SnSi5 in Fmm2 by MACE-MPA-0 (machine-learned potential) => unit cell volume 1148 Å³, number of formula units Z 8, volume per atom 23.92 Å³